First-principles data

- CsCuMgS₂ (Cmme, No. 67): ensemble Monte Carlo (on r²SCAN's valleys corrected by HSE06) (remark: with imaginary phonons left out) relative decrease in electron velocity between the peak-velocity field and twice that field 23 %, electron vd,max 0.96 10⁷ cm/s, field required for 90% of maximum electron velocity 170 kV/cm, MC-simulated electron mobility μn along the applied field 52 cm2/V·s, threshold field Eth for peak electron velocity 220 kV/cm, average energy per electron in an electric field of 100 kV/cm 0.064 eV
- cadmium thiogallate (CdGa₂S₄): ensemble Monte Carlo (on r²SCAN's valleys corrected by HSE06) relative decrease in electron velocity between the peak-velocity field and twice that field 26 %, electron vd,max 1.695 10⁷ cm/s, field required for 90% of maximum electron velocity 67 kV/cm, MC-simulated electron mobility μn along the applied field 330 cm2/V·s, threshold field Eth for peak electron velocity 89 kV/cm, average energy per electron in an electric field of 100 kV/cm 0.416 eV
- silver(III) oxide (Fdd2, No. 43): ensemble Monte Carlo (on r²SCAN's valleys corrected by HSE06) relative decrease in electron velocity between the peak-velocity field and twice that field 9 %, electron vd,max 0.72 10⁷ cm/s, field required for 90% of maximum electron velocity 140 kV/cm, MC-simulated electron mobility μn along the applied field 150 cm2/V·s, average energy per electron in an electric field of 20 kV/cm 0.045 eV, electron v_avg from x = 0 to 50 nm under an applied field of 20 kV/cm 0.22 10⁷ cm/s